Calculated properties

Compound  Functional  Ideal work of separation [J m⁻²]  Minimum distance across the interface d_min [Å]  ΔΦ (La relative to Cr3C2) [eV]
hexagonal La(0001)/Cr3C2(001)  r²SCAN+rVV10  2.94  2.42  -1.44